DFT results

r2SCAN run on Ti2Mn4Au3 in P4/nmm finished: mass per unit volume = 10.46 g/cc, formation energy with respect to competing phases = 30 meV per atom, E_coh = 3.95 eV per atom, N(EF) = 0.41 per eV per atom